Computed values

With r²SCAN, we obtain for Hf6CCl12 (R-3) a Raman scattering efficiency of the strongest peak above 50 cm⁻¹ of 7056.1 10⁻⁹ per cm and steradian, a total Raman efficiency S_tot for shifts above 50 cm⁻¹ without LO lines of 19103.4 10⁻⁹ per cm and steradian, an area fraction of the strongest peak in the Raman spectrum of 37 % and a maximum phonon frequency ω_max at the Gamma point (no NAC) of 696 1/cm.